crystal; space group; method; result
CaAl2O4; P2_1/m; r2SCAN; "unit cell volume 150.5 Å³; number of atoms in the cell 14"
W2Al5; P4/mbm; r2SCAN+D3(BJ)-ATM; "unit cell volume (Z = 2) 224.9 Å³; volume per atom 16.07 Å³"
BaCaBi2O4I2; Amm2; SevenNet-0 (machine-learned potential); "unit cell volume 487.3 Å³; number of atoms in the cell 20; volume per atom 24.37 Å³"
Mg4Pt2PdZn; R-3m; r2SCAN; "unit cell volume (hexagonal axes) 380.2 Å³; number of formula units Z 3"
Ir2CoPdSi2; P3m1; r2SCAN; "unit cell volume 157.9 Å³; number of formula units Z 2"
CsScGeBr3Cl3; P1; PET-MAD-S 1.6 (machine-learned potential); "unit cell volume 325.1 Å³; number of formula units Z 1"
LiBSe2; P3m1; PBE; unit cell volume (Z = 1) 74.28 Å³
FePd15Cu4; P4/mmm; r2SCAN; "unit cell volume 283.8 Å³; number of atoms in the cell 20"
Ba2GeTe2F2; P-4m2; PBEsol; unit cell volume (Z = 1) 197.7 Å³
paraelectric LiNbO3; -; r2SCAN; "unit cell volume (hexagonal axes) 318.6 Å³; number of atoms in the cell 30; volume per atom 10.62 Å³"
CuAl5; R-3c; EAM (force field); "unit cell volume (hexagonal axes) 575.6 Å³; number of atoms in the cell 36"
SrCd(SeO4)2; P321; r2SCAN; "unit cell volume 189.6 Å³; number of atoms in the cell 12"
Ru5Cu3; Amm2; r2SCAN; unit cell volume (16 atoms) 207.0 Å³
CaYTl; P6_3/mmc; r2SCAN; unit cell volume (Z = 2) 173.8 Å³
BaWO3; Pm-3m; r2SCAN+rVV10; "unit cell volume 65.95 Å³; number of formula units Z 1"
In5NAsP2Sb; Pm; PET-OMAD-S (machine-learned potential); "unit cell volume 508.1 Å³; number of atoms in the cell 20"